First-principles data

crystal	space group	method	result	observed
Mg₂ScSe₃	C2/m, #12	r2SCAN	E_above_hull 93 meV per atom; energy of cohesion 4.01 eV atom⁻¹; DOS(E_F) 0.16 per eV per atom; Sommerfeld constant without mass enhancement 2.22 mJ/(mol K²); theoretical density 4.38 g/cc	-
Ti3Al	I4/mmm	r2SCAN	E_above_hull 26 meV per atom; DOS(E_F) 0.73 per eV per atom; Sommerfeld constant without mass enhancement 6.84 mJ/(mol K²); theoretical density 4.22 g/cc	Ti3Al (P63/mmc): density 4.2 g/cm³
ZrRhAs	P4/nmm	PBEsol+DMFT	electronic specific heat coefficient C_el/T 5.409 mJ/(mol K²)	-
CuPd₃O₆	R3, #146	r2SCAN	E_above_hull 109 meV per atom; energy of cohesion 3.79 eV atom⁻¹; DOS(E_F) 0.37 per eV per atom; Sommerfeld constant without mass enhancement 8.8 mJ/(mol K²); theoretical density 7.33 g/cc	-